compound  space group  functional  remark  result
NiFe₂B₂N₂Se₂S  #7  r²SCAN  the magnetic order is undecided  total spin moment per formula unit 0.00 μB
MoTiS₃Te  #156  revPBE  -  magnetic moment per formula unit 0.32 μB
GeNBr  Pca21  r2SCAN+D4  -  net moment per formula unit 0.00 μB
wurtzite BeTe  -  HSE06+D3  -  magnetic moment per formula unit 0.00 μB
Mo₄Rh₈Co₃Ru intermetallic  #8  HSE06  another spin order may be lower  net magnetic moment 5.31 μB per formula unit
sodium strontium zinc fluoride (NaSrZnF₆)  #149  r²SCAN  -  magnetic moment 1.00 μB per formula unit
nickel manganese oxide (NiMnO₃)  #182  r²SCAN  -  total spin moment 1.0 μB per formula unit
D019 Ni₃In  -  PBEsol  the magnetic order is undecided  magnetic moment 0.51 μB/formula unit
Cs4RbSnP3  P21/c  r2SCAN+rVV10  -  magnetic moment 0.00 μB/formula unit
SrCaCr2O5  Pmmm  HSEsol  not the ground state  M_tot 5.91 μB per formula unit
Dy3In14Mo4S32  R3m  r²SCAN  4f moments left out; the magnetic order is undecided  net moment 1.00 μB/formula unit
CuAu-ordered CuAlSe₂  #115  HSE06  -  magnetic moment 0.00 μB per formula unit
CeSbH  P63/mmc  r2SCAN+rVV10  -  total spin moment per formula unit 0.00 μB
La₂(CN₂)₃  #167  r²SCAN  -  magnetic moment 0.00 μB/formula unit
ilmenite-type MnSnO3  R-3  TASK  -  total spin moment per formula unit 0.00 μB
ZnAlSbTe  #25  r2SCAN+rVV10  -  total spin moment per formula unit 0.00 μB
Ti₃Nb₄V₂ intermetallic  #2  r²SCAN  -  net moment m per formula unit 0.00 μB
ZrTiGeO₆  #150  PBEsol  -  total spin moment 0.00 μB/formula unit
rubidium cobalt selenide (RbCo₂Se₂)  #139  LDA  other calculations of this phase find no net moment  net magnetic moment 1.42 μB/formula unit
In15GaSb16  Cm  r2SCAN+rVV10  -  total spin moment per formula unit 0.00 μB
Na₂ZnSiS₄  #31  r2SCAN+rVV10  -  magnetic moment 0.00 μB/formula unit
cesium palladium ruthenium fluoride (CsPdRuF₆)  #74  r²SCAN  -  magnetic moment 3.00 μB per formula unit
Sc₂SI₂  #166  r2SCAN+rVV10  -  total spin moment 0.00 μB/formula unit
SiAsH  #148  r2SCAN+rVV10  -  M_tot 0.00 μB per formula unit